Calculated properties

| Compound | Symmetry | Theory | Unit cell volume (Z = 2) [Å³] |
|---|---|---|---|
| NaBeP | P63/mmc | r2SCAN meta-GGA | 102.4 |